First-principles data

Formula & Symmetry & Case & Method & Remark & Result & lab value \\
\hline
tetragonal TiHg & #129 & spin polarization neglected & DFT (r2SCAN) & - & modulus of rigidity (G) 20 GPa; Young modulus 57 GPa & - \\
Ta2NbCN2 & P3m1 & - & SevenNet-0 (machine-learned potential) & - & lowest zone-center optical phonon frequency (negative if imaginary) 75.19 cm^-1 & - \\
monoclinic KNaAgBi & #14 & - & r2SCAN+rVV10 & - & D$_{calc}$ 5.38 g/cm³; energy above the convex hull of competing phases 86 meV per atom; cohesive energy per atom 2.24 eV atom⁻¹; density of states at the Fermi energy 0.01 per eV per atom & - \\
tetragonal Ta$_5$Mo$_2$ & #139 & - & DFT (r2SCAN) & - & D$_{calc}$ 15.08 g/cm³; energy above the convex hull of competing phases 26 meV per atom; cohesive energy per atom 7.41 eV atom⁻¹; density of states at the Fermi energy 0.97 per eV per atom & - \\
low quartz (silicon dioxide) & - & -2.4% (0001) biaxial strain & HSE06@PBE & - & computed band gap E$_g$ 7.81 eV & unstrained SiO2 (quartz, P3121): band gap 9.0 eV (approximate) \\
orthorhombic Na$_2$ZnS$_2$ & #72 & - & HSE06+D3 & - & volume 19.7 Å3/atom & - \\
orthorhombic rubidium selenide & #62 & temperature: 300 & Boltzmann equation in PET-MAD, on a structure that the potential relaxed and DFT didn't & - & direction-averaged lattice thermal conductivity at room temperature from the phonon BTE with a machine-learning interatomic potential 0.54 W/mK; largest principal value of the lattice thermal conductivity tensor at room temperature (machine learning interatomic potential, phonon BTE) 0.61 W/mK; lowest directional lattice thermal conductivity at room temperature from the Boltzmann transport equation with a machine-learning interatomic potential 0.51 W/mK; lattice thermal conductivity anisotropy ratio κ$_{max}$/κ$_{min}$ at room temperature (BTE, machine-learned potential) 1.19; mean lattice contribution to the thermal conductivity at room temperature with all elements monoisotopic (Boltzmann equation, machine-learnt potential) 0.54 W/mK; avg. phonon linewidth/frequency (300 K, BTE, ML potential) 6.5 % & - \\
cubic mercuric telluride & #216 & - & DFT (PBEsol) & doubtful & mean coefficient of linear thermal expansion at room temperature 5.621 ppm/K & linear thermal expansion coefficient 4.8 10⁻⁶/K (zincblende, 293 K) \\
TaMoN & P3m1 & - & DFT (PBE) & - & computed band gap E$_g$ 0.00 eV & - \\
ZrPI & P3m1 & sheet, 2 layers & DFT (LDA) & - & cleavage energy 0.38 J/m2 & - \\
tetragonal double perovskite Sr$_2$GaSbO$_6$ & - & - & an optimally tuned hybrid (PBE-based) & - & tuned short-range exact-exchange mixing parameter 26.8 %; mean-square spread of the Wannier orbital chosen for optimal tuning 1.05 Å² & - \\
CsCl-type ScCu & - & - & DFT (PBEsol) & - & elastic stiffness c44 52.40 GPa; unscreened plasma energy averaged over polarisation directions 5.238 eV; bulk resistivity × MFP, directional mean 9.547 10⁻¹⁶ Ω m²; ν$_{VRH}$ 0.307; polycrystalline longitudinal elastic wave velocity v$_l$ 5.359 km/s; transverse elastic wave velocity in the polycrystal 2.830 km/s & - \\